Task: estimate the PBEsol+D3(BJ) result for InGeP (P3m1) ((0001) in-plane biaxial strain of +1.5%).
Answer: energy relative to the unstrained cell 4.666 meV/atom and mean in-plane stress, positive in tension 2.073 GPa

Task: estimate the r²SCAN result for ordered HgSe0.5Te0.5 (R3m) ((11-20) in-plane biaxial strain of +4.5%).
Answer: energy relative to the unstrained cell 27.23 meV/atom and mean in-plane stress, positive in tension 2.951 GPa

Q: What does GGA-PBEsol give for Bi2S3 (R-3c) (+1.6% uniaxial strain along [0001], other dimensions held)?
A: The energy relative to the unstrained cell is 1.374 meV/atom and the uniaxial stress, positive in tension is 1.010 GPa.

Task: estimate the SevenNet-l3i5 (machine-learned potential) result for Nb5Cr (Cmmm) (-1% biaxial strain in the (001) plane).
Answer: energy relative to the unstrained cell 1.776 meV/atom and mean in-plane stress, positive in tension -1.607 GPa

Q: What does GGA-PBEsol give for platinum(II) sulfide (P42/m) (-4.5% axial strain along [110] at fixed cross-section)?
A: The energy relative to the unstrained cell is 27.58 meV/atom and the uniaxial stress, positive in tension is -12.08 GPa.

Task: estimate the CHGNet 0.3.0 (machine-learned potential) result for Rh8Ge (I4/mmm) ((110) in-plane biaxial strain of -3%).
Answer: energy relative to the unstrained cell 13.35 meV/atom and mean in-plane stress, positive in tension -5.251 GPa

Task: estimate the LDA result for Mg2ZnN2 (I4/mmm) ((100) in-plane biaxial strain of -3.6%).
Answer: energy relative to the unstrained cell 36.83 meV/atom and mean in-plane stress, positive in tension -15.05 GPa

Task: estimate the Stillinger-Weber (force field) result for 4H-zinc sulfide ((0001) in-plane biaxial strain of +1.2%).
Answer: energy relative to the unstrained cell 1.615 meV/atom and mean in-plane stress, positive in tension 1.089 GPa

Task: estimate the rVV10 result for CH7N7O4 (Pc) ((001) in-plane biaxial strain of -0.75%).
Answer: energy relative to the unstrained cell 0.052 meV/atom and mean in-plane stress, positive in tension -0.119 GPa

Task: estimate the OFR2 result for rutile tin dioxide (+1.5% equibiaxial strain in (100), other strain components zero).
Answer: energy relative to the unstrained cell 7.359 meV/atom and mean in-plane stress, positive in tension 6.445 GPa

Task: estimate the GGA-PBEsol result for L12 Pd3Sn (+3% equibiaxial strain in (110), other strain components zero).
Answer: energy relative to the unstrained cell 31.85 meV/atom and mean in-plane stress, positive in tension 10.03 GPa

Task: estimate the PET-OMat-S (machine-learned potential) result for PdNiSn2 (P4mm) ((001) in-plane biaxial strain of +4.5%).
Answer: energy relative to the unstrained cell 31.10 meV/atom and mean in-plane stress, positive in tension 5.746 GPa

Task: estimate the MACE-MPA-0 (machine-learned potential) result for ordered Ge0.875Si0.125 (P-4m2) ((001) in-plane biaxial strain of -1.6%).
Answer: energy relative to the unstrained cell 4.404 meV/atom and mean in-plane stress, positive in tension -1.948 GPa

Q: What does PET-OMAD-S (machine-learned potential) give for Ir3Sn4 (C2/m) (uniaxially strained by -2.4% along [100])?
A: The energy relative to the unstrained cell is 5.528 meV/atom and the uniaxial stress, positive in tension is -3.640 GPa.

Task: estimate the Stillinger-Weber (force field) result for Zn3TeS2 (I212121) ((001) in-plane biaxial strain of +3%).
Answer: energy relative to the unstrained cell 10.25 meV/atom and mean in-plane stress, positive in tension 2.159 GPa

Task: estimate the r²SCAN result for YSc2InN4 (P4mm) (+0.75% biaxial strain in the (001) plane).
Answer: energy relative to the unstrained cell 1.388 meV/atom and mean in-plane stress, positive in tension 2.575 GPa